Simulation summary

Ti6Cr2C3N5 (space group P1), neutral C vacancy (site 1 of 3), 32-atom cell
functional: r2SCAN+rVV10
density of states within about 0.4 eV of the Fermi level: 0.311 states/eV per atom
spin polarisation near the Fermi level: -9.25 %
net spin moment of the cell: 8.952 μB
largest spin moment on one atom: 2.458 μB

orthorhombic Ce3UB3C5 (space group Pmm2, no. 25)
functional: MS-B86bl
density of states within about 0.4 eV of the Fermi level: 0.810 states/eV per atom

LaCdSi (space group I41md)
functional: r2SCAN meta-GGA
density of states within about 0.4 eV of the Fermi level: 0.543 states/eV per atom

orthorhombic Ca2Al2Ga2SnGe (space group Cmm2, no. 35), (2+2) SL
functional: r2SCAN meta-GGA
density of states within about 0.4 eV of the Fermi level: 0.401 states/eV per atom